DFT results

r2SCAN+rVV10 predicts that Fe2VSe3 (space group P21/m) has an average net Bader charge per Fe atom of 0.61 e, an average net Bader charge per V atom of 1.22 e and an average net Bader charge per Se atom of -0.81 e.
r2SCAN+U predicts that a neutral O vacancy defect in SrNiO<sub>3</sub> (space group P6<sub>3</sub>cm) (O-rich growth conditions) has a formation energy E<sub>f</sub> of 1.65 eV.
r2SCAN gives L21 ScCo<sub>2</sub>Sn a Sc phonon band center of 243 cm^-1, a Co phonon band center of 180 cm^-1 and a Sn phonon band center of 149 cm^-1.
r2SCAN+rVV10 predicts that C<sub>6</sub>H<sub>4</sub>N<sub>10</sub>S<sub>2</sub>Zn (space group C2/c) has a mean onsite force constant of the zinc atoms of 189 N/m, a mean onsite force constant of the carbon atoms of 835 N/m, a mean onsite force constant of the nitrogen atoms of 650 N/m, a mean onsite force constant of the hydrogen atoms of 229 N/m and a mean onsite force constant of the sulfur atoms of 232 N/m.
vdW-DF-cx gives WMoS4 (space group P-6m2) (+4.5% biaxial strain in the (0001) plane) a cell volume per atom of 18.9 Å3/atom.
r2SCAN+rVV10 predicts that LaGaBi<sub>2</sub> (space group P4/mmm) has an unscreened plasma energy of the conduction electrons of 6.48 eV, a minimum unscreened plasma energy over polarizations of 4.44 eV, a position of the lowest plasmon resonance of 13.09 eV, a −ε<sub>1</sub>/ε<sub>2</sub> at 633 nm of 0.61, an opaque-surface solar absorptance α<sub>sol</sub> of 27 % and a visible light transmittance of a 10 nm film of 23 %.
r2SCAN predicts that Ti<sub>6</sub>MnCu (space group I4/mmm) (remark: With all its spins parallel, the crystal lies 8.9 meV per spin above this order in r2SCAN, which is far less than in the model. So its spins don't follow the model, and none of these values can be relied on) has an antiferromagnetic transition temperature of 156 K, a T<sub>MFA</sub> of 242 K, a Curie–Weiss θ of -242 K, a bandwidth of the spin-wave dispersion of 256 meV, a largest spin-wave velocity of 91 km s⁻¹ and a lowest magnon velocity of 54 km s⁻¹.
r2SCAN gives NbRu<sub>3</sub>Ge<sub>2</sub> (space group P4/mmm) an elastic constant C<sub>11</sub> of 356 GPa, an elastic constant C<sub>12</sub> of 165 GPa, an elastic constant C<sub>13</sub> of 198 GPa, an elastic constant C<sub>33</sub> of 348 GPa, an elastic constant C<sub>44</sub> of 62.7 GPa and an elastic constant C<sub>66</sub> of 87.4 GPa.